DFT results

mBEEF run on tetragonal HfRh2Cu in P4/mmm finished: volume of the conventional unit cell = 57.17 Å³, number of formula units Z = 1
r²SCAN run on monoclinic Na4P2O7 in Cm finished: volume of the conventional unit cell (26 atoms) = 338.0 Å³
r²SCAN run on Y2Ni16Al in R3m finished: volume of the conventional unit cell (hexagonal axes) = 703.9 Å³, number of atoms in the cell = 57
r2SCAN+rVV10 run on monoclinic Zr2SbSe5I in C2/m finished: volume of the conventional unit cell (36 atoms) = 1028 Å³
GGA-PBEsol run on hexagonal Nb2Cr3N5 in P-6m2 finished: volume of the conventional unit cell = 90.37 Å³, number of atoms in the cell = 10
r²SCAN run on trigonal Zr3RuCu2 in P-3m1 finished: volume of the conventional unit cell (Z = 1) = 103.9 Å³
HSEsol run on triclinic Mg11InSe8S4 in P1 finished: volume of the conventional unit cell = 1200 Å³, number of atoms in the cell = 48
r²SCAN run on monoclinic Ag3AuZn in C2/c finished: volume of the conventional unit cell = 334.1 Å³, number of atoms in the cell = 20
r²SCAN run on tetragonal ScAuCd in P4/mmm finished: volume of the conventional unit cell = 117.7 Å³, number of atoms in the cell = 6
GGA-PBEsol run on tetragonal Cu2Ag in P4/nmm finished: volume of the conventional unit cell = 82.33 Å³, number of atoms in the cell = 6
GGA-PBE run on C14 Laves phase TiFe2 in P63/mmc finished: volume of the conventional unit cell (12 atoms) = 154.1 Å³, volume per atom = 12.84 Å³
HSEsol+SOC run on chalcopyrite AgInS2 in I-42d finished: volume of the conventional unit cell (Z = 4) = 381.2 Å³, volume per atom = 23.82 Å³
GGA-PBE run on orthorhombic TaSbO5 in Pmc21 finished: volume of the conventional unit cell (Z = 2) = 226.7 Å³, volume per atom = 16.19 Å³
PET-MAD-S 1.6 (machine-learned potential) run on Pb6SnS7 in R-3m finished: volume of the conventional unit cell (hexagonal axes, Z = 3) = 1113 Å³
r²SCAN run on orthorhombic La2ZrS5 in Pnma finished: volume of the conventional unit cell (Z = 4) = 710.1 Å³
r2SCAN+D4+SOC run on trigonal CsRbCd2P2 in P-3m1 finished: volume of the conventional unit cell = 186.0 Å³, number of atoms in the cell = 6, volume per atom = 31.00 Å³
r²SCAN run on cubic Cs2NaLuH6 in Fm-3m finished: volume of the conventional unit cell = 762.8 Å³, number of atoms in the cell = 40, volume per atom = 19.07 Å³
PET-MAD-S 1.6 (machine-learned potential) run on alpha-cristobalite SiO2 in P41212 finished: volume of the conventional unit cell = 172.4 Å³, number of formula units Z = 4
r²SCAN run on orthorhombic Pb2AlTaO6 in Pmm2 finished: volume of the conventional unit cell = 122.5 Å³, number of formula units Z = 1
LDA run on hexagonal WN in P63/mmc finished: volume of the conventional unit cell = 77.96 Å³, number of atoms in the cell = 8
rigid-ion Morse (force field) run on monoclinic SnGeSi2O8 in C2 finished: volume of the conventional unit cell = 469.2 Å³, number of formula units Z = 2
rSCAN run on wurtzite LiCl finished: volume of the conventional unit cell (4 atoms) = 82.28 Å³
GGA-PBEsol run on tetragonal Ag3In in I4/mmm finished: volume of the conventional unit cell = 141.8 Å³, number of formula units Z = 2
GGA-PBE run on orthorhombic Hf3GeO8 in Pmmm finished: volume of the conventional unit cell = 144.6 Å³, number of formula units Z = 1